Computed values

* CuPO3F·2H2O (space group P21/c): r2SCAN+U+rVV10 energy above hull 0.0 meV/atom, density 2.73 g/cm³